| Compound | Symmetry | Case | Theory | Cubic anharmonicity of the forces at classical thermal amplitudes as a percentage of the harmonic term | Percentage contribution of four-phonon processes to the scattering of heat-carrying phonons | Percent of lattice heat conduction due to interband phonon tunneling |
|---|---|---|---|---|---|---|
| rhombohedral CdAl4As4S | R3m, rhombohedral | at 600 kelvin | DFT-r2SCAN | 24 | 24 | 2 |
| monoclinic BaCaAlF7 | P2/c, monoclinic | at 300 kelvin | DFT-r2SCAN | 18 | 10 | 27 |